Calculated properties

[PBE] BaTiO3 in Amm2: cell volume V (10 atoms) = 133.7 Å³, volume per atom = 13.37 Å³
[r²SCAN+rVV10] CrCu3As2 in P-4m2, tetragonal: cell volume V (6 atoms) = 85.30 Å³, volume per atom = 14.22 Å³
[rVV10] MnTe in P4/nmm, tetragonal (remark: not the ground state): cell volume V = 91.16 Å³, number of formula units Z = 2
[PBE+D3(BJ)] GaAl2B3N6 in Amm2, orthorhombic: cell volume V = 240.1 Å³, number of atoms in the cell = 24
[r2SCAN] FeNi2 in I4/mmm, tetragonal: cell volume V = 65.64 Å³, number of formula units Z = 2, volume per atom = 10.94 Å³
[r2SCAN] Al3SnO6 in R-3, rhombohedral: cell volume V (hexagonal axes, Z = 6) = 634.8 Å³
[PBE] Sc4AlN5 in R-3m, rhombohedral: cell volume V (hexagonal axes) = 327.1 Å³, number of formula units Z = 3, volume per atom = 10.90 Å³
[PBE] Al5InP3As3 in P1: cell volume V (12 atoms) = 276.2 Å³
[r2SCAN] ZrNbAl in I41md: cell volume V (Z = 40) = 2240 Å³
[PBEsol] Ta3SiB4 in Pmmm, orthorhombic: cell volume V = 83.84 Å³, number of atoms in the cell = 8, volume per atom = 10.48 Å³
[PBE] KYPt2Bi2 in Pmm2: cell volume V (Z = 1) = 157.5 Å³, volume per atom = 26.25 Å³
[PBEsol] SrZn2 in Imma, orthorhombic: cell volume V = 270.1 Å³, number of atoms in the cell = 12